formula, symmetry, method, result
Zr2SeS2, C2/c, DFT (r2SCAN), Zr 4d projected DOS at the Fermi level (states/eV per Zr atom) 0.95; Se 4p projected DOS at the Fermi level (states/eV per Se atom) 0.14; S 3p projected DOS at the Fermi level (states/eV per S atom) 0.11
Ag3CuLa3, Imm2, DFT (r2SCAN), La 5d projected DOS at the Fermi level (states/eV per La atom) 1.21; La 4f projected DOS at the Fermi level (states/eV per La atom) 0.11; Cu 3d projected DOS at the Fermi level (states/eV per Cu atom) 0.067; Ag 4d projected DOS at the Fermi level (states/eV per Ag atom) 0.038